## Hf4BN3 (Pm-3m)
a learned potential, at 300 K with vibrations, on a structure that the potential relaxed and DFT didn't results
volume at room temperature from a machine-learned potential including vibrational effects: 12.18 Å³/atom